At the DFT-r2SCAN level, N₄NaTaW [P2₁/m] shows a magnetic moment of 0.00 μB per formula unit. At the r2SCAN+rVV10 level, IRbSn₁₂Te₁₂ [R-3] shows a magnetic moment of 0.00 μB per formula unit. At the DFT-r2SCAN level, Cr₂H₁₂K₃Mo [C2/m] (remark: the magnetic order is undecided) shows a magnetic moment of 0.00 μB per formula unit. At the DFT-r2SCAN level, B₂F₇Na [P1] shows a magnetic moment of 0.00 μB per formula unit. According to DFT (LDA), Co₃S₂Sn₂ [R-3m] has a magnetic moment of 0.90 μB per formula unit. At the r2SCAN+rVV10 level, Al3BO6 [Pnma] shows a magnetic moment of 0.00 μB per formula unit. According to DFT-r2SCAN, LiMo3C2O2 [P63/mmc] has a magnetic moment of 0.00 μB per formula unit. At the r2SCAN+rVV10 level, Au₃NbTe₄ [P-43m] shows a magnetic moment of 0.00 μB per formula unit. At the DFT-HSE06 level, rocksalt cobalt monohydride (remark: other calculations of this phase find no net moment) shows a magnetic moment of 1.54 μB per formula unit. According to r2SCAN+rVV10, V2MoSe6 [Cmcm] has a magnetic moment of 0.00 μB per formula unit. According to DFT-r2SCAN, KLaO₅RbTa [P4/nmm] has a magnetic moment of 0.00 μB per formula unit. At the DFT-r2SCAN level, Gd₄O₁₂Zr₃ [P1] shows a magnetic moment of 0.00 μB per formula unit. At the AM05 level, Ag₂CuFeO₈P₂ [P-4] (remark: another spin order may be lower) shows a magnetic moment of 5.00 μB per formula unit. According to DFT-r2SCAN, Co₃MgP₂ [C2/m] has a magnetic moment of 0.00 μB per formula unit. At the DFT-HSE06 level, AgBaBiSe₃ [Cmcm] shows a magnetic moment of 0.00 μB per formula unit. At the DFT-r2SCAN level, N₃Tc₅ [P-6m2] shows a magnetic moment of 0.00 μB per formula unit. At the SCAN level, CuNi₄Rh₃ [P4/mmm] (remark: another spin order may be lower) shows a magnetic moment of 5.94 μB per formula unit. At the r2SCAN+rVV10 level, I₂In₃SnTe₃ [P3m1] shows a magnetic moment of 0.00 μB per formula unit. According to r2SCAN+rVV10, zircon-type hafnium(IV) silicate has a magnetic moment of 0.00 μB per formula unit. According to LAK, α-bismuth iron oxide has a magnetic moment of 0.00 μB per formula unit. According to revPBE, HfO₆RuSn₂ [P4/mmm] (remark: another spin order may be lower) has a magnetic moment of 1.26 μB per formula unit. According to r2SCAN+rVV10, As₃Mn₁₂NTe₆ [Cm] has a magnetic moment of 0.00 μB per formula unit. According to AM05, BiMnO3 [C2/c] has a magnetic moment of 4.0 μB per formula unit. At the r2SCAN+rVV10 level, Cl₄NaPu [P4/mmm] shows a magnetic moment of 5.00 μB per formula unit. At the DFT-r2SCAN level, Si2P2S [Imm2] shows a magnetic moment of 0.00 μB per formula unit. According to LAK, B₂Co₂FeNi [Cm] (remark: another spin order may be lower) has a magnetic moment of 6.30 μB per formula unit. According to DFT-r2SCAN, C₂PaY [R-3m] has a magnetic moment of 0.00 μB per formula unit. At the DFT-r2SCAN level, Al₂C₂MnV₃ [P3m1] (remark: another spin order may be lower) shows a magnetic moment of 2.80 μB per formula unit. According to DFT-r2SCAN, α-Sr2CrO4 [I4/mmm] (remark: other calculations of this phase find no net moment) has a magnetic moment of 2.00 μB per formula unit. According to PBE+U, CrO₆TlZn₃ [R3m] (remark: another spin order may be lower) has a magnetic moment of 3.00 μB per formula unit. At the r2SCAN+rVV10 level, Cl₆K₂NaNp [P2₁/c] shows a magnetic moment of 4.0 μB per formula unit. At the r2SCAN+U level, KLi₆O₆W [R-3m] shows a magnetic moment of 1.00 μB per formula unit.